{"compound": "Ba2Ca2BiSbO", "space_group": "I4mm, #107", "system": "electrons", "method": "r2SCAN + SOC", "remark": "The undoped crystal's own electrons and holes change the coefficient by 10 μV/K or more up to 10¹⁸ per cm³ at 600 K and up to 10¹⁹ at 900 K, and the second set's often at heavier doping and lower temperature too. Those values hang on the gap, and on giving electrons and holes the same relaxation time. r2SCAN usually makes a gap too narrow. HSE06 gives these bands a gap of 0.39 eV", "Seebeck coefficient (1e+18 cm⁻³ doping, 900 K) [μV/K]": -31, "Seebeck coefficient (1e+19 cm⁻³ doping, 900 K) [μV/K]": -163, "Seebeck coefficient (1e+20 cm⁻³ doping, 900 K) [μV/K]": -121}
{"compound": "Na3Co3Ge4O14", "space_group": "Cm, #8", "method": "HSE06", "calculated min. direct gap [eV]": 4.70}
{"compound": "Ga3NSb2", "space_group": "I-4m2", "system": "on the lattice of In3NSb2", "method": "HSE06", "density of electronic states g(E) within roughly 0.2 eV on either side of the Fermi level [states/eV per atom]": 0.151}
{"compound": "Mg4Co7P6", "space_group": "Im-3m", "method": "r2SCAN", "average Bader volume per Mg atom [Å³]": 4.9, "average Bader volume per Co atom [Å³]": 12.0, "average Bader volume per P atom [Å³]": 16.8}
{"compound": "FeCo4Al5", "space_group": "P4/mmm", "method": "r2SCAN", "shear modulus of elasticity [GPa]": 122, "Young's modulus [GPa]": 294, "Poisson's ratio ν": 0.20, "D_calc [g/cc]": 6.10, "bulk modulus (K) [GPa]": 164, "A^U": 0.28}
{"compound": "vacancy-ordered double perovskite Rb2PdBr6", "system": "electrons", "method": "r2SCAN + SOC", "remark": "The undoped crystal's own electrons and holes change the coefficient by 10 μV/K or more up to 10¹⁸ per cm³ at 600 K and up to 10¹⁹ at 900 K, and the second set's often at heavier doping and lower temperature too. Those values hang on the gap, and on giving electrons and holes the same relaxation time. r2SCAN usually makes a gap too narrow. HSE06 gives these bands a gap of 1.22 eV", "peak thermoelectric power factor per relaxation time at 300 K [×10¹⁰ W/(m K² s)]": 7.8, "peak thermoelectric power factor per relaxation time at 600 K [×10¹⁰ W/(m K² s)]": 20, "peak thermoelectric power factor per relaxation time at 900 K [×10¹⁰ W/(m K² s)]": 31}
{"compound": "CoTi3Se6", "space_group": "R-3, #148", "method": "r2SCAN", "shear modulus of elasticity [GPa]": 44.7, "Young's modulus [GPa]": 107, "Poisson's ratio ν": 0.20, "D_calc [g/cc]": 5.64, "bulk modulus (K) [GPa]": 59.6, "A^U": 0.22}
{"compound": "HfThBr8", "space_group": "I-4m2", "method": "PBEsol", "low-frequency dielectric constant": 13.4}